Mo2RuCu (P4mm) by PBEsol -> cell volume 55.84 Å³, number of atoms in the cell 4